DFT results

AlCl3 (R-3c, No. 167), temperature: 300
functional: r²SCAN
lattice thermal conductivity along c at 300 K by the Boltzmann equation in r2SCAN: 6.15 W/(m K)
rise in the lattice thermal conductivity in r2SCAN at 300 K with one isotope of each element: 1.3 %